Formula	Symmetry	Functional	Result
HfZr3Zn2	P4mm	DFT (r2SCAN)	unit cell volume (6 atoms) 121.1 Å³
Cs2MgCdBr6	Fm-3m	r2SCAN+rVV10	unit cell volume 1273 Å³; number of formula units Z 4; volume per atom 31.83 Å³
Ba2AuCu	R3m	SevenNet-0 (machine-learned potential)	unit cell volume (hexagonal axes) 480.6 Å³; number of atoms in the cell 12; volume per atom 40.05 Å³
NaMgP	P-6m2	AM05	unit cell volume 72.00 Å³; number of atoms in the cell 3